First-principles data

| formula | space group | functional | result |
|---|---|---|---|
| triclinic Na5Cu3HAs4O16 | P-1 | r2SCAN+U | distance to the convex hull 0.0 meV per atom; density 4.00 g cm⁻³ |
| CaSeO3·6H2O | R3 | r2SCAN+rVV10 | distance to the convex hull 5 meV per atom; atomisation energy per atom 3.83 eV atom⁻¹; density 2.09 g cm⁻³ |
| monoclinic Ag2NpO4 | C2/m | r2SCAN+U | distance to the convex hull 0.0 meV per atom; density 8.24 g cm⁻³ |
| corundum-type Mg4Nb2O9 | - | DFT (r2SCAN) | distance to the convex hull 0.0 meV per atom; atomisation energy per atom 6.02 eV atom⁻¹; density 4.39 g cm⁻³ |
| InAlP2 | I-42d | DFT (r2SCAN) | distance to the convex hull 0.0 meV per atom; atomisation energy per atom 3.75 eV atom⁻¹; density 3.69 g cm⁻³ |
| trigonal CsCr(SeO4)2 | P-3 | DFT (r2SCAN) | distance to the convex hull 0.0 meV per atom; atomisation energy per atom 3.98 eV atom⁻¹; density 3.99 g cm⁻³ |
| monoclinic K2Cu3Zn(PO4)3F | P21/m | DFT (r2SCAN) | distance to the convex hull 0.0 meV per atom; atomisation energy per atom 4.74 eV atom⁻¹; density 3.81 g cm⁻³ |
| monoclinic KB4O6F | Cc | DFT (r2SCAN) | distance to the convex hull 16 meV per atom; atomisation energy per atom 6.28 eV atom⁻¹; density 2.30 g cm⁻³ |
| monoclinic B18H16S2 | P21/c | r2SCAN+rVV10 | distance to the convex hull 75 meV per atom; atomisation energy per atom 4.45 eV atom⁻¹; density 1.24 g cm⁻³ |
| La3PdCu3 | Imm2 | DFT (r2SCAN) | distance to the convex hull 41 meV per atom; atomisation energy per atom 4.27 eV atom⁻¹; density 7.09 g cm⁻³ |
| monoclinic KAgHfSe2S | P21/m | r2SCAN+rVV10 | distance to the convex hull 30 meV per atom; atomisation energy per atom 4.48 eV atom⁻¹; density 5.86 g cm⁻³; E_form (SOC) -1.263 eV atom⁻¹ |
| monoclinic Gd4CoCl5 | C2/m | r2SCAN+rVV10 | distance to the convex hull 0.0 meV per atom; atomisation energy per atom 4.74 eV atom⁻¹; density 5.39 g cm⁻³ |
| RaHgBr4 | I41/amd | r2SCAN+rVV10 | distance to the convex hull 94 meV per atom; atomisation energy per atom 2.82 eV atom⁻¹; density 4.90 g cm⁻³; E_form (SOC) -1.429 eV atom⁻¹ |
| monoclinic Cs2UTe3 | C2/m | r2SCAN+rVV10 | distance to the convex hull 31 meV per atom; atomisation energy per atom 3.72 eV atom⁻¹; density 5.62 g cm⁻³; E_form (SOC) -1.202 eV atom⁻¹ |
| triclinic C10H12CoNO7P | P-1 | r2SCAN+rVV10 | distance to the convex hull 170 meV per atom; atomisation energy per atom 4.95 eV atom⁻¹; density 2.04 g cm⁻³ |